DFT results

## CdZn<sub>3</sub>Se<sub>2</sub>Te<sub>2</sub> (space group Cmm2, orthorhombic)
DFT (r2SCAN) results
conventional cell volume (16 atoms): 433.6 Å³

## Pt2InAs (space group Pmn21)
PET-OMat-S (machine-learned potential) results
conventional cell volume: 147.6 Å³
number of formula units Z: 2
volume per atom: 18.45 Å³

## Ba<sub>2</sub>PbB<sub>6</sub>O<sub>12</sub> (space group R-3, rhombohedral)
DFT (r2SCAN) results
conventional cell volume (hexagonal axes, 63 atoms): 844.8 Å³
volume per atom: 13.41 Å³

## LaCN<sub>2</sub>I (space group P2<sub>1</sub>/m, monoclinic)
DFT (PBEsol) results
conventional cell volume (Z = 2): 179.4 Å³

## Hf3NbAl2C2 (space group P3m1)
PET-MAD-S 1.6 (machine-learned potential) results
conventional cell volume (Z = 1): 126.9 Å³

## Ga<sub>4</sub>Te<sub>2</sub>SeS (space group Cm, monoclinic)
rVV10 results
conventional cell volume (16 atoms): 445.7 Å³
volume per atom: 27.86 Å³

## zinc blende aluminum phosphide (space group F-43m, cubic)
SevenNet-l3i5 (machine-learned potential) results
conventional cell volume: 166.4 Å³
number of formula units Z: 4
volume per atom: 20.80 Å³

## Sn2Ge5Te7 (space group R-3m)
DFT (LDA) results
conventional cell volume (hexagonal axes): 1136 Å³
number of formula units Z: 3

## SnGe<sub>4</sub>Pb<sub>7</sub> (space group P3m1, trigonal)
PET-MAD-S 1.6 (machine-learned potential) results
conventional cell volume (12 atoms): 350.3 Å³

## TaMo2C2 (space group P4/mbm)
TM results
conventional cell volume: 113.1 Å³
number of formula units Z: 2

## B<sub>2</sub>TeS<sub>2</sub> (space group P1, triclinic)
r²SCAN+rVV10 results
conventional cell volume: 1135 Å³
number of atoms in the cell: 60

## LaGaAl<sub>2</sub>O<sub>6</sub> (lanthanum gallium aluminum oxide) (space group P-1, triclinic)
DFT (r2SCAN) results
conventional cell volume: 245.2 Å³
number of formula units Z: 2

## 1T-niobium disulfide (space group P-3m1, trigonal)
r²SCAN+D3(BJ) results
conventional cell volume: 57.84 Å³
number of formula units Z: 1

## MgZnCuInS<sub>4</sub> (space group I-4, tetragonal)
PET-OMat-S (machine-learned potential) results
conventional cell volume: 346.3 Å³
number of atoms in the cell: 16

## intermetallic LaMgPd (space group P-62m, hexagonal)
DFT (PBE) results
conventional cell volume: 218.2 Å³
number of atoms in the cell: 9
volume per atom: 24.25 Å³

## FrYbSe2 (space group R-3m)
r²SCAN+rVV10 results
conventional cell volume (hexagonal axes, Z = 3): 387.5 Å³